crystal & space group & method & result \\
\hline
FeCo3Ir4 & I4/mmm & r2SCAN meta-GGA & resistivity times mean free path along worst axis 8.79 ×10⁻¹⁶ Ω m²; spin polarisation of current 6 % \\
tetragonal La$_2$Pt$_4$Ga$_3$Si & P$\bar{4}$m2 & r2SCAN meta-GGA & volume 19 Å³/atom \\